Computed values

1. tetragonal InY2Zn2 (space group P4/mbm): r²SCAN (remark: metallic, and in good metals electrons carry most of the heat) B/G ratio 2.04, longitudinal sound velocity 4.32 km s⁻¹, v_t 2.35 km s⁻¹, Debye-averaged speed of sound 2.62 km s⁻¹, Debye temperature (Θ_D) 276 K, κ_ph,min 0.63 W/m-K
2. tetragonal AlPd2Zr3 (space group P4/mmm): r²SCAN reflectance at 450 nm 48 %, reflectance at 550 nm 52 %, reflectance at 633 nm 55 %, reflectance at 650 nm 57 %
3. monoclinic In3S4Se2Tl3 (space group C2/m): r²SCAN bulk modulus K 51 GPa
4. defect chalcopyrite Ga2HgSe4 (space group I-4): revPBE formation energy -0.46 eV/atom
5. orthorhombic Cd2Hg2Se5Zn (space group Imm2): Stillinger-Weber (force field) frequency of the lowest Γ-point optical mode (negative values denote imaginary frequencies) 40.57 1/cm
6. Ho2Co2Al (space group Immm): r²SCAN net moment of the non-4f electrons 0.00 μB per formula unit
7. triclinic Ag2Se6UY2 (space group P-1): r²SCAN+rVV10 unsigned on-site spin magnetic moment (U, w/ SOC) 1.89 μ_B, spin contribution to the total magnetic moment with SOC 1.90 μB per formula unit
8. orthorhombic CdInLi6 (space group Amm2): r²SCAN Bader volume averaged over Li sites 4.2 Å3, Bader volume averaged over Cd sites 58.1 Å3, Bader volume averaged over In sites 62.3 Å3
9. tetragonal Al4Fe2Sc (space group I4/mmm): r²SCAN Re(ε) at 633 nm 6.1, ε″(633 nm) 18
10. Ru2Rh5Pt2 (space group P-1): r²SCAN formation energy -0.01 eV/atom
11. monoclinic LuO4Y(201) slab (space group Cm): r²SCAN surface formation energy 1.13 J/m^2
12. monoclinic Al2Ba2Ga (space group C2/m): r²SCAN cell volume per atom 32.7 Å³/atom